Simulation summary

| Formula | Space group | Functional | Result |
|---|---|---|---|
| ReSTe | R3m | PBE+D3(BJ) | unit cell volume (hexagonal axes, Z = 3) 178.5 Å³ |
| KNpGeO5 | C2/c | r2SCAN+U | unit cell volume 502.7 Å³; number of atoms in the cell 32 |
| TiMoN2 | P-3m1 | MACE-MPA-0 (machine-learned potential) | unit cell volume 39.66 Å³; number of atoms in the cell 4; volume per atom 9.914 Å³ |
| BiScF6 | Fm-3m | PBE | unit cell volume 644.2 Å³; number of formula units Z 4 |
| BaMgC2N4 | P2/m | r2SCAN | unit cell volume (Z = 1) 118.3 Å³ |
| NbIrCo2 | Amm2 | PBEsol | unit cell volume 203.8 Å³; number of atoms in the cell 16; volume per atom 12.74 Å³ |
| anti-Ruddlesden–Popper Ca4Bi2O | - | PBEsol | unit cell volume (14 atoms) 360.5 Å³; volume per atom 25.75 Å³ |
| BAlAsSb | P3m1 | LDA | unit cell volume (Z = 1) 79.65 Å³; volume per atom 19.91 Å³ |